DFT results

CsAlCl4 (Pnma) / r²SCAN+rVV10 shifted to the HSE06 gap / refractive index at long wavelengths 1.62 / electronic permittivity 2.61 / refractive index at 589 nm 1.63 / birefringence at long wavelengths 0.009 / birefringence at 589 nm 0.009 / Abbe number 53
NiIn6 (P4/mmm), Al substituting for In (site 3 of 3), 1 in 24 / r2SCAN meta-GGA (remark: doubtful: the cells may differ in a second way, such as a distortion that only some of them made, so their differences needn't come from the stated change) / substitution energy 0.0 eV
Ba₂As₂O₇ (Imma, No. 74) / SevenNet-l3i5 (machine-learned potential) / shear modulus (Hill average) 68.59 GPa / Young's modulus (Hill average) 173.6 GPa / highest zone-centre vibration of the computed cell 734.6 cm⁻¹ / Poisson's ratio (Hill average) 0.265 / longitudinal speed of sound in a polycrystal 6.022 km/s / transverse speed of sound in a polycrystal 3.403 km/s
a-ZnGaSnWOx (Zn:Ga:Sn:W = 50:23:15:12) / r²SCAN+rVV10 (remark: a learned potential made the glass; this method failed its lab check; its conductivities tend to be low) / Allen-Feldman thermal conductivity at 300 K 0.727 W/(m K) / thermal diffusivity at 300 K 0.284 mm²/s